First-principles data

Compound & Space group & Method & Remark & Magnetic moment [μB/formula unit] \\
\hline
Fe$_{4}$Al$_{3}$ intermetallic & I4/mmm & DFT (LDA) & other calculations of this phase find no net moment & 7.74 \\